Calculated properties

[SCAN] Cs2SnCl2At2 in I4/mmm, #139: volume of the unit cell = 609.1 Å³, number of atoms in the cell = 14
[r²SCAN] La5As4Sb in R-3m: volume of the unit cell (hexagonal axes, 30 atoms) = 923.6 Å³
[PBE+D3] trigonal selenium: volume of the unit cell (3 atoms) = 76.95 Å³
[HSE06+D3(BJ)] C10H8N2S in P-1: volume of the unit cell = 428.5 Å³, number of formula units Z = 2